compound  symmetry  functional  result
orthorhombic NaClO4  Cmcm  DFT (r2SCAN)  conventional cell volume 316.6 Å³; number of atoms in the cell 24
Cd4BeSSe4  R3m, rhombohedral  DFT (r2SCAN)  conventional cell volume (hexagonal axes) 773.3 Å³; number of formula units Z 3; volume per atom 25.78 Å³
Pt7InSi2  I4/mmm  DFT (r2SCAN)  conventional cell volume (Z = 2) 314.8 Å³
Al5Tc2  C2/m, monoclinic  DFT (r2SCAN)  conventional cell volume 201.0 Å³; number of formula units Z 2
AlGaInN3  P3m1, trigonal  DFT (PBE)  conventional cell volume (Z = 1) 76.53 Å³
CdCaO2  I41/amd, tetragonal  hybrid DFT (HSE06)  conventional cell volume (16 atoms) 213.6 Å³
NaBaTiNbO6  Cm  hybrid DFT (HSE06)  conventional cell volume (Z = 2) 252.2 Å³
AgSrBaSbO6  I-4, tetragonal  DFT (r2SCAN)  conventional cell volume (Z = 2) 280.6 Å³
CrVP4O14  P1, triclinic  r2SCAN+U+rVV10  conventional cell volume 247.2 Å³; number of atoms in the cell 20
Mo2AsP  Pmm2, orthorhombic  DFT (PBEsol)  conventional cell volume 179.8 Å³; number of formula units Z 3
AgAsS2  Cc, monoclinic  DFT (r2SCAN)  conventional cell volume (16 atoms) 341.4 Å³
V2NbO6  Pmn21, orthorhombic  DFT (r2SCAN)  conventional cell volume (Z = 2) 190.4 Å³
AlInNSb  R3m, rhombohedral  DFT (PBEsol)  conventional cell volume (hexagonal axes, Z = 3) 256.5 Å³
Zn2CdMgTe4  Pm, monoclinic  DFT (PBE)  conventional cell volume (8 atoms) 257.4 Å³
ScLaSe3  Pnma, orthorhombic  DFT (r2SCAN)  conventional cell volume (20 atoms) 519.1 Å³; volume per atom 25.95 Å³
TiHgCu2S4  I-42m, tetragonal  DFT (r2SCAN)  conventional cell volume 322.7 Å³; number of atoms in the cell 16; volume per atom 20.17 Å³